DFT results

Calculations on CdRb2GeCl6 (Fm-3m, #225) with r2SCAN+rVV10 shifted to the HSE06 gap yield an onset of direct absorption at 10 per μm of 3.52 eV, a direct absorption at 589 nm of 0.00 per μm and an efficiency of an ideal solar cell 0.5 μm thick by direct absorption of 0.8 %.
With r2SCAN+U+rVV10 shifted to the HSE06 gap, we obtain for cesium thallium molybdenum bromide (Cs2TlMoBr6) (Fm-3m, #225) an onset of direct absorption at 10 per μm of 3.49 eV, a direct absorption at 589 nm of 0.00 per μm and an efficiency of an ideal solar cell 0.5 μm thick by direct absorption of 1.8 %.
Calculations on double perovskite MoMgBa2O6 with r2SCAN shifted to the HSE06 gap yield an onset of direct absorption at 10 per μm of 4.10 eV, a direct absorption at 589 nm of 0.00 per μm and an efficiency of an ideal solar cell 0.5 μm thick by direct absorption of 0.5 %.
Calculations on cesium plutonium chloride (Cs2PuCl6) (Fm-3m, #225) with r2SCAN+rVV10 shifted to the HSE06 gap yield an onset of direct absorption at 10 per μm of 4.88 eV, a direct absorption at 589 nm of 0.00 per μm and an efficiency of an ideal solar cell 0.5 μm thick by direct absorption of 0.7 %.
With r2SCAN+rVV10 shifted to the HSE06 gap, we obtain for Li6GeI8 (Fm-3m) an onset of direct absorption at 10 per μm of 3.72 eV, a direct absorption at 589 nm of 0.00 per μm and an efficiency of an ideal solar cell 0.5 μm thick by direct absorption of 0.7 %.
Calculations on CsF2 (I4/mmm) with r2SCAN shifted to the HSE06 gap yield an onset of direct absorption at 10 per μm of 4.74 eV, a direct absorption at 589 nm of 0.00 per μm and an efficiency of an ideal solar cell 0.5 μm thick by direct absorption of 0.0 %.
With r2SCAN shifted to the HSE06 gap + SOC, we obtain for potassium lead iodide (K6PbI8) (Fm-3m, #225) an onset of direct absorption at 10 per μm of 3.59 eV, a direct absorption at 589 nm of 0.00 per μm and an efficiency of an ideal solar cell 0.5 μm thick by direct absorption of 0.9 %.